Q: What does r2SCAN give for alpha-ThSi2-type LaGe₂ (I4₁/amd)?
A: The quadrupole coupling size (Ge) is 49.6 MHz and the highest NQR line (Ge) is 8.26 MHz.

Q: What does r2SCAN give for Na₃Sr(BO₃)₂ (P3̄m1)?
A: The quadrupole coupling size (B) is 2.68 MHz, the highest NQR line (B) is 1.34 MHz, the field gradient Vzz (O) is -1.84 ×10²¹ V/m², the field gradient's asymmetry (O) is 0.63, the quadrupole coupling size (O) is 1.14 MHz and the highest NQR line (O) is 0.320 MHz.

Task: estimate the r2SCAN result for the Mg-Hf-Co compound MgHf₂Co₃ (P4/mmm).
Answer: quadrupole coupling size (Hf) 414 MHz and highest NQR line (Hf) 88.6 MHz

Task: estimate the r2SCAN result for the Sr-Pd-Al compound Sr₂Pd₂Al (C2/c).
Answer: quadrupole coupling size (Pd) 162 MHz, highest NQR line (Pd) 43.2 MHz, field gradient Vzz (Al) -1.29 ×10²¹ V/m², field gradient's asymmetry (Al) 0.40, quadrupole coupling size (Al) 4.56 MHz and highest NQR line (Al) 1.33 MHz

Q: What does r2SCAN give for the zirconium gallium antimonide Zr₁₀Ga₃Sb₃ (P6̄2m)?
A: The quadrupole coupling size (Sb) is 132 MHz and the highest NQR line (Sb) is 35.5 MHz.

Task: estimate the r²SCAN+U result for the sodium calcium neptunium chloride NaCaNpCl₆ (P3̄1c).
Answer: quadrupole coupling size (Ca) 0.801 MHz, highest NQR line (Ca) 0.172 MHz, field gradient Vzz (Cl) -4.15 ×10²¹ V/m², field gradient's asymmetry (Cl) 0.42, quadrupole coupling size (Cl) 8.20 MHz and highest NQR line (Cl) 4.22 MHz

Q: What does r²SCAN+rVV10 give for C10H28Cl2N2O2S2 (P-1)?
A: The quadrupole coupling size (N) is 1.06 MHz, the highest NQR line (N) is 0.926 MHz, the field gradient Vzz (S) is -20.0 ×10²¹ V/m², the field gradient's asymmetry (S) is 0.35, the quadrupole coupling size (S) is 33.6 MHz and the highest NQR line (S) is 17.2 MHz.

Q: What does r2SCAN give for the barium indium germanide Ba₃In₂Ge₂ (Immm)?
A: The quadrupole coupling size (Ge) is 26.7 MHz and the highest NQR line (Ge) is 4.31 MHz.

Q: What does r²SCAN+rVV10 give for K8I3Br4Cl (R-3m)?
A: The quadrupole coupling size (Cl) is 1.71 MHz and the highest NQR line (Cl) is 0.853 MHz.

Q: What does r2SCAN give for the rubidium potassium osmium oxide RbK₃Os₂O₆ (P3̄)?
A: The quadrupole coupling size (O) is 2.32 MHz and the highest NQR line (O) is 0.655 MHz.

Q: What does r2SCAN give for the Sr-Au-Zn compound SrAu₄Zn₂ (I4/mmm)?
A: The quadrupole coupling size (Zn) is 0.907 MHz and the highest NQR line (Zn) is 0.272 MHz.

Q: What does r²SCAN+U give for Na₄MnSbO₆ (P1)?
A: The quadrupole coupling size (Sb) is 89.4 MHz and the highest NQR line (Sb) is 26.4 MHz.

Q: What does r2SCAN give for the La-Mg-Cu-Ga compound LaMgCu₂Ga₂ (P3̄m1)?
A: The quadrupole coupling size (Mg) is 0.832 MHz, the highest NQR line (Mg) is 0.250 MHz, the field gradient Vzz (Cu) is 0.99 ×10²¹ V/m², the field gradient's asymmetry (Cu) is 0.00, the quadrupole coupling size (Cu) is 5.29 MHz and the highest NQR line (Cu) is 2.65 MHz.

Q: What does r²SCAN+U+rVV10 give for the cesium manganese tin bromide CsMn₂SnBr₈ (P3̄)?
A: The quadrupole coupling size (Mn) is 21.7 MHz, the highest NQR line (Mn) is 6.50 MHz, the field gradient Vzz (Sn) is -0.58 ×10²¹ V/m² and the field gradient's asymmetry (Sn) is 0.00.

Q: What does r²SCAN+rVV10 give for the potassium sodium beryllium iodide KNaBeI₄ (P2₁/m)?
A: The quadrupole coupling size (Na) is 0.928 MHz, the highest NQR line (Na) is 0.493 MHz, the field gradient Vzz (Be) is -0.036 ×10²¹ V/m², the field gradient's asymmetry (Be) is 0.83, the quadrupole coupling size (Be) is 0.046 MHz and the highest NQR line (Be) is 0.026 MHz.

Task: estimate the r²SCAN+U result for NaLiNi(PO₄)F (P2₁/c).
Answer: quadrupole coupling size (Li) 0.115 MHz, highest NQR line (Li) 0.064 MHz, field gradient Vzz (Ni) -2.44 ×10²¹ V/m², field gradient's asymmetry (Ni) 0.17, quadrupole coupling size (Ni) 9.56 MHz and highest NQR line (Ni) 4.80 MHz

Q: What does r2SCAN give for Hf3Ru3SiP2 (P-62m)?
A: The quadrupole coupling size (Ru) is 49.8 MHz, the highest NQR line (Ru) is 14.5 MHz, the field gradient Vzz (Si) is -2.93 ×10²¹ V/m², the field gradient's asymmetry (Si) is 0.00, the field gradient Vzz (P) is -1.77 ×10²¹ V/m² and the field gradient's asymmetry (P) is 0.00.

Q: What does r²SCAN+U give for CuNb2O6 (C2/m)?
A: The quadrupole coupling size (Nb) is 56.6 MHz and the highest NQR line (Nb) is 9.05 MHz.

Task: estimate the r2SCAN result for the nickel zinc germanide Ni₅Zn₂Ge (I4/mmm).
Answer: quadrupole coupling size (Ge) 1.45 MHz and highest NQR line (Ge) 0.241 MHz

Task: estimate the r2SCAN result for the calcium lanthanum nickel germanide CaLaNi₄Ge₂ (P6̄m2).
Answer: quadrupole coupling size (La) 80.2 MHz, highest NQR line (La) 17.2 MHz, field gradient Vzz (Ge) 10.8 ×10²¹ V/m², field gradient's asymmetry (Ge) 0.00, quadrupole coupling size (Ge) 51.4 MHz and highest NQR line (Ge) 8.57 MHz

Q: What does r2SCAN give for the lanthanum ruthenium silicide La₂Ru₂Si (C2/c)?
A: The quadrupole coupling size (Ru) is 157 MHz, the highest NQR line (Ru) is 42.7 MHz, the field gradient Vzz (Si) is -3.14 ×10²¹ V/m² and the field gradient's asymmetry (Si) is 0.65.

Task: estimate the r²SCAN+rVV10 result for C15H11NO4S (P-1).
Answer: quadrupole coupling size (S) 4.93 MHz and highest NQR line (S) 2.53 MHz

Q: What does r2SCAN give for BaCuSi₂P₃ (P2₁/m)?
A: The quadrupole coupling size (Cu) is 48.7 MHz, the highest NQR line (Cu) is 24.4 MHz, the field gradient Vzz (Si) is -1.88 ×10²¹ V/m² and the field gradient's asymmetry (Si) is 0.36.

Task: estimate the r2SCAN result for the Sr-Ni-Zn compound SrNi₂Zn₂ (I4/mmm).
Answer: quadrupole coupling size (Ni) 2.58 MHz, highest NQR line (Ni) 1.29 MHz, field gradient Vzz (Zn) 1.46 ×10²¹ V/m², field gradient's asymmetry (Zn) 0.00, quadrupole coupling size (Zn) 4.30 MHz and highest NQR line (Zn) 1.29 MHz